Crystal  Space group  System  Functional  HSE06 average phonon linewidth-to-frequency ratio at 300 K [%]  Wave-like tunneling fraction of κL at 300 K from the Boltzmann transport equation with HSE06 [%]
Cu2LuO4  No. 15  temperature: 300  Boltzmann equation in the hybrid HSE06  1.1  2.20